DFT results

MgSc6C2O6 (Fm-3m), ion: Cu, by: interstitial, directions: 1
functional: a learned potential (on structures that it relaxed and DFT didn't)
migration barrier for interstitial Cu along the easiest path, by a learned potential: 4.92 eV

V3Si2O8 (P21/c), ion: Cu, by: interstitial, directions: 1
functional: a learned potential (on structures that it relaxed and DFT didn't)
migration barrier for interstitial Cu along the easiest path, by a learned potential: 3.00 eV